r2SCAN+U+rVV10 gives Cl4CrK2 (space group I4/mmm) a net magnetic moment μ of 0.57 Bohr magnetons per atom.
DFT (r2SCAN) predicts that SSc2Si (space group R-3m) has a formation energy from the elements of -1.42 eV atom⁻¹.
r2SCAN+rVV10 gives BeHgTe2 (space group I-42d) an ab-plane effective electron mass of 0.23 m₀ and an electron effective mass along c of 1.6 m₀.
DFT (r2SCAN) predicts that NiPdSe2 (space group P-1) has an average Bader charge of Ni of 0.52 e, an average Bader charge of Pd of 0.16 e and an average Bader charge of Se of -0.34 e.
DFT (r2SCAN) predicts that F5KMgTl2 (space group Immm) has an E above hull of 55 meV/atom, a cohesive energy per atom of 4.00 eV atom⁻¹, a crystal density of 6.07 g/cm3 and an energy of formation including the spin-orbit interaction of -2.728 eV atom⁻¹.
r2SCAN+rVV10 gives Br8H2NpTl (space group P-1) a modulus of the Np atomic spin moment with SO coupling of 2.21 μB.
r2SCAN with HSE06 band edges gives arsenic incorporated on the selenium sublattice in BiRhSe (space group P213) (defect formation energy minimized over growth conditions) a formation energy (charge 0, Fermi level at VBM) of 0.90 eV and a formation energy (charge -1, Fermi level at VBM) of 0.90 eV.
hybrid DFT (HSE06) gives HfIr2Sb2Ti (space group Pm) a calculated direct band gap of 1.86 eV, a calculated band gap with SOC of 1.64 eV and a calculated SOC-corrected minimum direct gap of 1.74 eV.
DFT (r2SCAN) predicts that CaMg2Rh (space group Cmcm) has a Drude plasma frequency of 4.32 eV, a root-mean-square Fermi velocity of 6.15 ×10⁵ m/s, a resistivity–mean free path product (ρλ) of 17.6 ×10⁻¹⁶ Ω m², a lowest plasma frequency ωp of 3.91 eV, an ωp,max of 4.91 eV and a ρλ product along the best axis of 15.5 ×10⁻¹⁶ Ω m².
r2SCAN+rVV10 gives NbSe2Sn2Te4 (space group P3m1) a DOS within ~0.2 eV of EF of 0.732 states/eV per atom.
DFT (r2SCAN) gives Ag2F5Zn (space group Cc) a DOS effective mass md* of the conduction band of 7.7 m₀, a conduction band effective density of states Nc at 300 K of 5.4e+20 cm^-3, a ΔE to next CB (same spin) of 0.00 eV, an energy separation to the opposite-spin conduction band minimum of 2.02 eV, an effective mass of holes of 9.0 m₀ and an effective hole mass for density of states calculations of 8.6 m₀.
DFT (r2SCAN) predicts that AgInS2 (space group Pna21) (remark: signs depend on the cell's orientation) has an electro-optical coefficient r33 of -3.60 pm/V, an electro-optical coefficient r23 of 2.04 pm/V, an electro-optical coefficient r13 of 1.85 pm/V, an electro-optical coefficient r51 of 1.68 pm/V and an electro-optical coefficient r42 of 1.61 pm/V.
r2SCAN+rVV10 gives InSiTe (space group R-3m) (at 600 K) an intragrain lattice thermal conductivity along a for a grain size of 100 nm of 5.9 W/(m K), a lattice thermal conductivity along the b axis within a single 100 nm grain of 5.9 W/(m K) and a single-grain lattice thermal conductivity κl (c axis, 100 nm grain) of 0.59 W/(m K).
DFT (r2SCAN) gives PdCr6S8 (space group R-3) a main component Vzz of the EFG tensor at Cr of 1.90 ×10²¹ V/m², a ηQ(Cr) of 0.43, a modulus of the chromium nuclear quadrupole coupling e²Qq/h of 6.89 MHz and a highest ν_NQR(Cr) of 3.55 MHz.
DFT (PBEsol) predicts that a neutral Ir vacancy (site 1 of 2) in La8Ir5Ni (space group I-4) (28-atom cell, from the pure elements) has a ΔEf of 0.92 eV.
DFT (PBEsol) gives magnesium incorporated on the indium sublattice in InNi3Sn2 (space group P6/mmm) (sublattice concentration 1/6) a ΔE_sub of 0.00 eV.
hybrid DFT (HSE06) predicts that BaCa4Zn (space group P4/mmm) has a calculated band gap of 0.00 eV.
DFT (r2SCAN) predicts that Ti2ZnC (space group P63/mmc) has a centroid of the Ti-projected phonon DOS of 273 1/cm, a centroid of the Zn-projected phonon DOS of 104 1/cm and a centroid of the C-projected phonon DOS of 597 1/cm.
DFT (r2SCAN) predicts that GaOPZn (space group Pca21) has a static k value of 12.2.
hybrid DFT (HSE06) gives vanadium incorporated on the tantalum site in O0.7143Ta0.2857 glass (site-averaged) (remark: this method missed its lab check; a learned potential made the glass) an unrelaxed charge transition level from E_VBM, +1 → 0 in the +1 geometry of 2.31 eV, an EC − Et, vertical transition +1 → 0 of 2.58 eV, an unrelaxed charge transition level from E_VBM, 0 → -1 in the 0 geometry of 3.76 eV, an EC − Et, vertical transition 0 → -1 of 1.12 eV, an unrelaxed charge transition level from E_VBM, -1 → 0 in the -1 geometry of 1.31 eV and an EC − Et, vertical transition -1 → 0 of 3.58 eV.
hybrid DFT (HSE06) gives C30H34 (space group P-1) a calculated band gap of 2.22 eV.
DFT (r2SCAN) gives PtSSi (space group Pca21) a maximum longitudinal piezoelectric stress coefficient of 0.31 C/m², an effective d33 along the optimum direction of 1.6 pC/N, a highest shear-mode piezoelectric charge coefficient of 3.1 pC/N, an absolute hydrostatic piezoelectric constant dh of 0.4 pC/N, an effective g33 along the optimum direction of 10.1 mV m/N and a maximum k_t² of 0.2 %.
DFT (r2SCAN) predicts that LaSi3Y (space group Cmcm) has an interband ε2 at 0.5 eV of 68, an interband ε2 at 0.75 eV of 47, an interband ε2 at 1 eV of 36, an interband ε2 at 1.25 eV of 32, an interband ε2 at 1.5 eV of 26 and an interband ε2 at 2 eV of 16.
hybrid DFT (HSE06) predicts that Ba5Cl6O4Si (space group C2/c) has a calculated band gap of 6.22 eV.